First-principles data

Ba1 Ir1 O6 Rh1 in P312 by PBEsol+DMFT -> linear specific heat coefficient γ 8.289 mJ/(mol K²)
Fe1 Ni1 Si1 V1 in F4̄3m by r2SCAN -> energy above the ground-state hull 113 meV atom⁻¹, energy of cohesion 5.02 eV per atom, electronic density of states at the Fermi level N(EF) 0.62 per eV per atom, bare linear specific-heat coefficient γb 5.84 mJ/(mol K²), crystallographic density Dx 7.06 g/cc
Al7 Ta8 in P4₂/mnm by r2SCAN -> energy above the ground-state hull 82 meV atom⁻¹, energy of cohesion 6.16 eV per atom, electronic density of states at the Fermi level N(EF) 0.57 per eV per atom, bare linear specific-heat coefficient γb 20.2 mJ/(mol K²), crystallographic density Dx 10.72 g/cc, formation energy E_f calculated with spin–orbit coupling (SOC) -0.249 eV per atom
2H-niobium diselenide in P6₃/mmc by PBEsol+DMFT at 600 K with a fixed double counting, paramagnetic -> DMFT bandgap Eg in the PM phase 0.0 eV, mass renormalisation factor within DMFT 1.21, γ per formula unit (DMFT) 8.5 mJ/(mol K²), DMFT instantaneous local magnetic moment 1.713 Bohr magnetons, DMFT persistent local moment 0.30 Bohr magnetons [experiment: band gap 0 eV (2H, a metal, no gap), Sommerfeld coefficient 18.51 mJ/(mol K²) (2H)]
Mo1 Ti1 V2 in F4̄3m by PBEsol+DMFT -> linear specific heat coefficient γ 25.584 mJ/(mol K²)
A15 V₃Ni by PBEsol+DMFT -> linear specific heat coefficient γ 18.272 mJ/(mol K²)
Ba2 Nb1 O6 Ti1 in Fm3̄m, 2 GPa by PBEsol+DMFT -> linear specific heat coefficient γ 8.68 mJ/(mol K²)
As4 Sr3 Ta1 in Pnma by r2SCAN+rVV10 -> energy above the ground-state hull 67 meV atom⁻¹, energy of cohesion 4.37 eV per atom, electronic density of states at the Fermi level N(EF) 0.10 per eV per atom, bare linear specific-heat coefficient γb 1.92 mJ/(mol K²), crystallographic density Dx 5.52 g/cc, formation energy E_f calculated with spin–orbit coupling (SOC) -1.072 eV per atom
Rh2 Ta1 in P6₃/mmc by PBEsol+DMFT -> linear specific heat coefficient γ 6.753 mJ/(mol K²)
Fe1 Ir1 Zr4 in I422 by r2SCAN -> energy above the ground-state hull 75 meV atom⁻¹, energy of cohesion 6.12 eV per atom, electronic density of states at the Fermi level N(EF) 0.77 per eV per atom, bare linear specific-heat coefficient γb 10.86 mJ/(mol K²), crystallographic density Dx 8.56 g/cc, formation energy E_f calculated with spin–orbit coupling (SOC) -0.360 eV per atom
beta-yttrium fluoride (YF3) by r2SCAN -> heat capacity Cv at 50 K 10.4 J/(mol K), heat capacity Cv at 100 K 37.6 J/(mol K), heat capacity Cv at 200 K 72.0 J/(mol K), heat capacity Cv at 298 K 85.2 J/(mol K), heat capacity Cv at 600 K 95.6 J/(mol K), heat capacity Cv at 1000 K 98.4 J/(mol K) [experiment: heat capacity 95.2 J/(mol K)]
Al2 Fe1 in Cmcm by r2SCAN -> energy above the ground-state hull 57 meV atom⁻¹, energy of cohesion 4.14 eV per atom, electronic density of states at the Fermi level N(EF) 0.22 per eV per atom, bare linear specific-heat coefficient γb 1.59 mJ/(mol K²), crystallographic density Dx 4.59 g/cc
PbS in P63mc by r2SCAN+rVV10 -> heat capacity Cv at 50 K 25.4 J/(mol K), heat capacity Cv at 100 K 38.8 J/(mol K), heat capacity Cv at 200 K 46.4 J/(mol K), heat capacity Cv at 298 K 48.2 J/(mol K), heat capacity Cv at 600 K 49.4 J/(mol K), heat capacity Cv at 1000 K 49.8 J/(mol K) [experiment: PbS (Fm-3m): heat capacity 49.4 J/(mol K)]
Pd1 Ti1 Zn1 in P6₃/mmc by r2SCAN -> energy above the ground-state hull 0.0 meV atom⁻¹, energy of cohesion 3.94 eV per atom, electronic density of states at the Fermi level N(EF) 0.46 per eV per atom, bare linear specific-heat coefficient γb 3.27 mJ/(mol K²), crystallographic density Dx 8.25 g/cc
Ba2 In1 Mg1 in Imm2 by r2SCAN -> energy above the ground-state hull 73 meV atom⁻¹, energy of cohesion 2.35 eV per atom, electronic density of states at the Fermi level N(EF) 0.52 per eV per atom, bare linear specific-heat coefficient γb 4.92 mJ/(mol K²), crystallographic density Dx 4.41 g/cc
C1 Ge6 Ta10 in P3̄1m by r2SCAN -> energy above the ground-state hull 0.0 meV atom⁻¹, energy of cohesion 6.96 eV per atom, electronic density of states at the Fermi level N(EF) 0.48 per eV per atom, bare linear specific-heat coefficient γb 19.4 mJ/(mol K²), crystallographic density Dx 14.07 g/cc, formation energy E_f calculated with spin–orbit coupling (SOC) -0.464 eV per atom